formula; symmetry; case; functional; remark; result
Ag8F6S; R-3, no. 148; -; r²SCAN shifted to the HSE06 gap; -; "computed optical absorption onset relative to Eg 0.21 eV; direct absorption edge (α = 10 μm⁻¹) 2.77 eV; direct absorption coefficient at 589 nm 4.3 per μm; ideal solar cell efficiency for a 0.5 μm thick absorber with direct absorption only 25.2 %"
strontium aluminum antimonide Sr3AlSb3; Cmce, no. 64; C_Sb, Wyckoff position 8f (0, 0.21, 0.39), at the chemical potential limit most favorable to the defect; r²SCAN+rVV10 with HSE06 band edges; -; "defect formation energy of the +1 charge state for EF at the valence band edge 2.93 eV; defect formation energy of the -1 charge state for EF at the valence band edge 3.22 eV"
intermetallic Mg8RuPt2; Immm, no. 71; -; r2SCAN meta-GGA; metallic, and in good metals electrons carry most of the heat; "bulk/shear modulus ratio 2.23; compressional wave velocity 4.70 km s⁻¹; shear sound velocity 2.49 km s⁻¹; average acoustic velocity 2.78 km s⁻¹; ΘD 317 K; amorphous limit of the lattice thermal conductivity 0.79 W m⁻¹ K⁻¹"
GaLaOS2; Pbcm, no. 57; Vac_S, crystallographic site 4d, (x, y, z) = (0.34, 0.51, 0.25); HSE06 hybrid DFT; further charges may be stable; "transition level (2+/0) above Ev 1.62 eV; transition level (2+/0) below Ec 1.41 eV"
platinum zinc phosphide Pt5ZnP; P4/mmm, no. 123; -; r2SCAN meta-GGA; -; "plasma energy 4.31 eV; vF,rms 5.13 ×10⁵ m/s; ρ0λ product 15.0 ×10⁻¹⁶ Ω m²; lowest plasma frequency ωp 4.24 eV; maximum plasma energy ħω_p 4.35 eV; resistivity × MFP along the best axis 14.8 ×10⁻¹⁶ Ω m²"
AgCuGa2Se2Te2; C2, no. 5; -; HSE06 hybrid DFT; -; computed E_gap 1.19 eV
sodium palladium oxide Na2Pd3O4; Immm, no. 71; +2% [001] uniaxial strain, lateral dimensions fixed; HSE06 hybrid DFT; -; frequency of the lowest Γ-point optical mode (negative values denote imaginary frequencies) 71.51 cm⁻¹
intermetallic Au3Zn; R-3m, no. 166; -; r2SCAN meta-GGA; -; net magnetic moment μ 0.00 μB/atom
BaH6N3Rb; C2/c, no. 15; -; r2SCAN meta-GGA; -; "average Bader charge of Rb 0.83 e; average Bader charge of Ba 1.57 e; average Bader charge of N -1.37 e; average Bader charge of H 0.28 e"
rutile O2Sn; -; C_O; HSE06 hybrid DFT; "C_O(+6) may not be converged; the host may rearrange around C_O(+6)"; μ_spin(q = +6) 0 μ_B
intermetallic MgPd2Al9; I41/amd, no. 141; -; r2SCAN meta-GGA; -; B0 97 GPa
Rb3LaCl6; R-3; -; r²SCAN+rVV10; -; "hole effective mass in the ab plane 12 mₑ; hole effective mass along the c axis 17 mₑ"
NpCuPO; P4/nmm; -; r2SCAN meta-GGA; -; computed E_gap 0.00 eV
GaAl7O12; R-3; (01-12) surface, ending in half a plane of O over 4 O and GaAl3, from the bulk band edges; r2SCAN meta-GGA; -; surface electron affinity (EA) 2.58 eV
tin tantalum sulfide SnTaS2; P-6m2, no. 187; -; r2SCAN meta-GGA; -; "average Bader charge of Sn 0.41 e; average Bader charge of Ta 1.69 e; average Bader charge of S -1.05 e"
SnHf2S2Se4; C2; -; rVV10; -; frequency of the lowest Γ-point optical mode (negative values denote imaginary frequencies) 35.73 cm⁻¹
intermetallic Zr2In; C2/m, no. 12; -; r2SCAN meta-GGA; -; "real permittivity ε′ at 633 nm 5.7; Im(ε) at 633 nm 24"
intermetallic Hg4Cu3; I4/mmm, no. 139; -; r2SCAN meta-GGA; without LO-TO splitting; highest-frequency Γ mode without LO–TO splitting 181 cm⁻¹
cesium rubidium bismuth fluoride Cs2RbBiF6; Fm-3m, no. 225; (100) face, outermost layer a half-occupied layer of Cs, subsurface F; r2SCAN meta-GGA; -; isotropic surface stress f (tensile positive) 0.0 N/m
intermetallic TiCoNiGa; F-43m, no. 216; -; HSE06 hybrid DFT; -; computed energy gap for one spin direction 1.28 eV
TaRuRhPt; Pmmm; -; r2SCAN meta-GGA; -; "absolute value of the nuclear quadrupole coupling constant of ruthenium 42.7 MHz; highest ν_NQR(Ru) 12.8 MHz; Vzz(Rh) 2.71 ×10²¹ V/m²"
thorium selenide ThSe2; Pnma, no. 62; -; AMSET without the carriers' screening of phonons (r²SCAN's bands fitted to HSE06's, with spin-orbit coupling); -; "μh (AMSET, 600 K) 12 cm2/V·s; p-type PF_max (AMSET, 600 K) 10.4 μW/(cm K²); p-type Seebeck coefficient S (10¹⁹ cm⁻³, 600 K, AMSET) 363 μV/K; dimensionless figure of merit at 600 K, optimized over hole concentration, for an assumed phonon thermal conductivity 0.36; second-best-axis μp at 600 K computed with AMSET 12 cm2/V·s; hole POP scattering rate at 600 K (undoped crystal) 231.6 per ps"
CsNdO12P4; P21, no. 4; (100) face, outermost layer O, subsurface O and P; r2SCAN meta-GGA; 4f levels left out; "position of filled surface states above the valence band edge 0.96 eV; isotropic surface stress f (tensile positive) 0.7 N/m"
thallium nickel iridium oxide TlNi2IrO6; R3, no. 146; -; r²SCAN+U; -; "worst-axis ρ0λ 157 ×10⁻¹⁶ Ω m²; spin polarisation of the current 100 %"